Calculated properties

Formula; Symmetry; Theory; Frequency of the lowest Γ-point optical mode (negative values denote imaginary frequencies) [1/cm]
ScMoN3; Pmc21; GGA-PBEsol; 96.99